First-principles data

compound; symmetry; method; cell volume V [Å³]; number of atoms in the cell
Be2AlGaSi2As6; P1, no. 1; DFT (PBEsol); 240.7; 12